Computed values

DFT-r2SCAN run on β-Ga2O3, Ti_{i} diffusion, +2 charge state (remark: In r2SCAN a form with the displaced host atom further from the guest, or the host further rearranged, lies up to 0.2 eV below the lowest compact form; In r2SCAN, at the highest saddle, a mostly filled level lies 0.21 eV above the host's conduction edge, so with that method's gap the defect may not hold this charge there; The program warned of excitonic_instability at the lowest form or on the highest hop, so an electronic state may not be the lowest; At the highest saddle the closed shell isn't the lowest electronic state; this method missed its lab check) finished: energy barrier to migration along [0 0 1] = 1.23 eV
DFT-PBEsol run on trigonal HfTiSn2C4 (P3m1, #156), (11-20) in-plane biaxial strain of -2% finished: cell volume per atom = 14.8 Å³/atom